{"compound": "AuMnO2", "space_group": "#12", "method": "MS-PBEl", "remark": "not the ground state", "net moment [μB/formula unit]": 4.0}
{"compound": "SbMnSe5", "space_group": "P21/m", "method": "rVV10", "remark": "another spin order may be lower", "net moment [μB/formula unit]": 2.97}
{"compound": "Mn5Ge3", "space_group": "Pbam", "method": "r2SCAN", "net moment [μB/formula unit]": 0.00}
{"compound": "K2Cu4Co2S5", "space_group": "#139", "method": "r2SCAN", "remark": "the magnetic order is undecided", "net moment [μB/formula unit]": 0.00}
{"compound": "Fe3WSb4", "space_group": "P2/m", "method": "PBEsol", "remark": "another spin order may be lower", "net moment [μB/formula unit]": 2.99}
{"compound": "CaCuSi4O10", "space_group": "P4/ncc", "method": "r2SCAN+U", "remark": "the magnetic order is undecided", "net moment [μB/formula unit]": 1.00}
{"compound": "VSbF8", "space_group": "#2", "method": "r2SCAN+rVV10", "net moment [μB/formula unit]": 0.00}
{"compound": "Rb2Au2Cd", "space_group": "#71", "method": "r2SCAN", "net moment [μB/formula unit]": 0.00}
{"compound": "Zn4CrGaO7", "space_group": "#194", "method": "r2SCAN", "remark": "another spin order may be lower", "net moment [μB/formula unit]": 3.00}
{"compound": "Sr(NO3)2", "space_group": "#205", "method": "HSE06", "net moment [μB/formula unit]": 0.00}
{"compound": "ScZrNi2Pb2", "space_group": "#160", "method": "r2SCAN", "net moment [μB/formula unit]": 0.00}
{"compound": "La2Th2CN3", "space_group": "Pmmm", "method": "r2SCAN", "net moment [μB/formula unit]": 0.00}
{"compound": "K2Ag", "space_group": "#191", "method": "r2SCAN", "net moment [μB/formula unit]": 0.00}
{"compound": "Ge3TeSe2", "space_group": "#164", "method": "r2SCAN+rVV10", "net moment [μB/formula unit]": 0.00}
{"compound": "ScAuSi", "space_group": "#187", "method": "PBE", "net moment [μB/formula unit]": 0.00}
{"compound": "AuNiF3", "space_group": "R-3", "method": "r2SCAN", "remark": "another spin order may be lower", "net moment [μB/formula unit]": 2.0}
{"compound": "CaFe2As2", "space_group": "#164", "method": "r2SCAN", "remark": "not the ground state", "net moment [μB/formula unit]": 6.16}
{"compound": "CsEuI3", "space_group": "#62", "method": "r2SCAN+rVV10", "net moment [μB/formula unit]": 7.0}
{"compound": "Ca3Ag2Ga9", "space_group": "#71", "method": "OFR2", "net moment [μB/formula unit]": 0.00}
{"compound": "Cs2AgCrI6", "space_group": "#225", "method": "r2SCAN+U+rVV10", "net moment [μB/formula unit]": 0.00}
{"compound": "KNaVF6", "space_group": "#216", "method": "rSCAN", "remark": "another spin order may be lower", "net moment [μB/formula unit]": 1.00}
{"compound": "RuVO4", "space_group": "#65", "method": "r2SCAN", "net moment [μB/formula unit]": 0.9}
{"compound": "Na2YV5O15", "space_group": "#65", "method": "PBE+U", "net moment [μB/formula unit]": 0.00}
{"compound": "Ba2La4Nb2O13", "space_group": "#2", "method": "r2SCAN", "net moment [μB/formula unit]": 0.00}
{"compound": "BaIrSiO6", "space_group": "P312", "method": "PBEsol", "remark": "another spin order may be lower", "net moment [μB/formula unit]": 1.29}
{"compound": "Mg2SnS4", "space_group": "#65", "method": "r2SCAN+rVV10", "net moment [μB/formula unit]": 0.00}
{"compound": "Co7In", "space_group": "#225", "method": "LDA", "remark": "another spin order may be lower", "net moment [μB/formula unit]": 9.60}
{"compound": "SrZnZr7O16", "space_group": "#1", "method": "r2SCAN0", "net moment [μB/formula unit]": 0.00}
{"compound": "VO2", "space_group": "#141", "method": "vdW-DF-C09", "remark": "another spin order may be lower", "net moment [μB/formula unit]": 0.99}
{"compound": "Mg6GaSn2", "space_group": "Immm", "method": "r2SCAN", "net moment [μB/formula unit]": 0.00}
{"compound": "Nb9Ru4Os3", "space_group": "#221", "method": "PBE", "net moment [μB/formula unit]": 0.00}
{"compound": "LaNpN3", "space_group": "Pnma", "method": "r2SCAN", "net moment [μB/formula unit]": 0.00}